- InAs: SevenNet-l3i5 (machine-learned potential) cell volume (Z = 4) 237.4 Å³
- GaInSSe (space group P6₃mc): r2SCAN+D3(BJ) cell volume 203.6 Å³, number of atoms in the cell 8, volume per atom 25.45 Å³
- AlAu₂Hf (space group P6₃/mmc): DFT-HSE06 volume of the conventional unit cell 146.0 Å³, number of atoms in the cell 8
- FeCoLiO₃ (space group C2): rigid-ion Morse (force field) (remark: doubtful) unit cell volume (24 atoms) 211.0 Å³
- CoB (space group Cmcm): SCAN+rVV10 unit-cell volume (8 atoms) 60.27 Å³
- ZrO₂ (space group Pca2₁): DFT-PBEsol volume of the conventional unit cell (12 atoms) 134.8 Å³
- PtRh₃LaB (space group P6/mmm): DFT-r2SCAN volume of the conventional unit cell (Z = 2) 190.4 Å³
- Cs2PbCe2Se6 (space group C2/m): r2SCAN+rVV10 volume of the unit cell (22 atoms) 799.7 Å³, volume per atom 36.35 Å³
- Ba2ScMoO6 (space group P42/mnm): r2SCAN+U unit cell volume (20 atoms) 275.4 Å³
- BeHg₄S₄Te (space group Imm2): DFT-HSE06 unit cell volume 497.4 Å³, number of atoms in the cell 20
- D022 Al₃V: DFT-r2SCAN volume of the conventional unit cell 115.5 Å³, number of atoms in the cell 8, volume per atom 14.44 Å³
- PtPdGeSi (space group P4mm): DFT-PBEsol unit cell volume (Z = 1) 59.55 Å³